[r2SCAN+rVV10] La6SnAs4 (space group Cmcm, orthorhombic): E above hull = 8 meV atom⁻¹, cohesive energy per atom = 5.27 eV per atom, DOS(EF) = 0.33 per eV per atom, Sommerfeld constant without mass enhancement = 8.5 mJ/(mol K²), mass density = 5.98 g/cm³, formation energy E_f calculated with spin–orbit coupling (SOC) = -1.536 eV per atom
[r2SCAN] CsPt(PO4)2 (space group R-3, rhombohedral): E above hull = 59 meV atom⁻¹, cohesive energy per atom = 4.79 eV per atom, DOS(EF) = 0.28 per eV per atom, Sommerfeld constant without mass enhancement = 7.8 mJ/(mol K²), mass density = 4.71 g/cm³, formation energy E_f calculated with spin–orbit coupling (SOC) = -1.811 eV per atom
[r2SCAN] LaNi2Ga (space group Pmma, orthorhombic): E above hull = 5 meV atom⁻¹, cohesive energy per atom = 4.53 eV per atom, DOS(EF) = 0.50 per eV per atom, Sommerfeld constant without mass enhancement = 4.72 mJ/(mol K²), mass density = 7.65 g/cm³
[r2SCAN+rVV10] Ni2CrTe3 (space group P21/m, monoclinic): E above hull = 54 meV atom⁻¹, cohesive energy per atom = 3.75 eV per atom, DOS(EF) = 0.42 per eV per atom, Sommerfeld constant without mass enhancement = 5.88 mJ/(mol K²), mass density = 6.93 g/cm³, formation energy E_f calculated with spin–orbit coupling (SOC) = -0.234 eV per atom
[r2SCAN] SrNi2Ge (space group Pmmn, orthorhombic): E above hull = 0.0 meV atom⁻¹, cohesive energy per atom = 4.16 eV per atom, DOS(EF) = 0.35 per eV per atom, Sommerfeld constant without mass enhancement = 3.36 mJ/(mol K²), mass density = 6.05 g/cm³
[r2SCAN+rVV10] CsScInTe3 (space group P21/m): E above hull = 54 meV atom⁻¹, cohesive energy per atom = 3.63 eV per atom, DOS(EF) = 0.31 per eV per atom, Sommerfeld constant without mass enhancement = 4.38 mJ/(mol K²), mass density = 5.10 g/cm³, formation energy E_f calculated with spin–orbit coupling (SOC) = -1.099 eV per atom
[r2SCAN] Mg3Zr5 (space group Cmmm): E above hull = 88 meV atom⁻¹, cohesive energy per atom = 4.13 eV per atom, DOS(EF) = 1.05 per eV per atom, Sommerfeld constant without mass enhancement = 19.68 mJ/(mol K²), mass density = 4.90 g/cm³
[r2SCAN] Y2Ag3In (space group Fmmm, orthorhombic): E above hull = 58 meV atom⁻¹, cohesive energy per atom = 3.56 eV per atom, DOS(EF) = 0.61 per eV per atom, Sommerfeld constant without mass enhancement = 8.58 mJ/(mol K²), mass density = 7.54 g/cm³
[r2SCAN] RbV5Se8 (space group C2/m, monoclinic): E above hull = 0.0 meV atom⁻¹, cohesive energy per atom = 4.24 eV per atom, DOS(EF) = 0.19 per eV per atom, Sommerfeld constant without mass enhancement = 6.3 mJ/(mol K²), mass density = 5.29 g/cm³
[r2SCAN+rVV10] InGa2Te4 (space group I-42m, tetragonal): E above hull = 105 meV atom⁻¹, cohesive energy per atom = 2.98 eV per atom, DOS(EF) = 0.34 per eV per atom, Sommerfeld constant without mass enhancement = 5.67 mJ/(mol K²), mass density = 5.54 g/cm³, formation energy E_f calculated with spin–orbit coupling (SOC) = -0.296 eV per atom
[r2SCAN] CaYRh2In4 (space group Amm2, orthorhombic): E above hull = 4 meV atom⁻¹, cohesive energy per atom = 4.01 eV per atom, DOS(EF) = 0.48 per eV per atom, Sommerfeld constant without mass enhancement = 9.04 mJ/(mol K²), mass density = 7.54 g/cm³
[r2SCAN] Ti2MnPd (space group P4/mmm): E above hull = 0.0 meV atom⁻¹, cohesive energy per atom = 4.57 eV per atom, DOS(EF) = 0.81 per eV per atom, Sommerfeld constant without mass enhancement = 7.64 mJ/(mol K²), mass density = 7.50 g/cm³
[r2SCAN] Sr2Pd4Ge3P (space group P-4m2): E above hull = 50 meV atom⁻¹, cohesive energy per atom = 4.24 eV per atom, DOS(EF) = 0.41 per eV per atom, Sommerfeld constant without mass enhancement = 9.7 mJ/(mol K²), mass density = 7.23 g/cm³
[r2SCAN] Mg5Cu6Zn (space group Immm): E above hull = 73 meV atom⁻¹, cohesive energy per atom = 2.85 eV per atom, DOS(EF) = 0.26 per eV per atom, Sommerfeld constant without mass enhancement = 7.3 mJ/(mol K²), mass density = 5.35 g/cm³
[r2SCAN] Cu2GaSe2S (space group Cc, monoclinic): E above hull = 0.0 meV atom⁻¹, cohesive energy per atom = 3.61 eV per atom, DOS(EF) = 0.50 per eV per atom, Sommerfeld constant without mass enhancement = 7.08 mJ/(mol K²), mass density = 5.30 g/cm³
[r2SCAN] SrYRu2Si2 (space group P4mm, tetragonal): E above hull = 87 meV atom⁻¹, cohesive energy per atom = 5.36 eV per atom, DOS(EF) = 0.64 per eV per atom, Sommerfeld constant without mass enhancement = 9.00 mJ/(mol K²), mass density = 5.60 g/cm³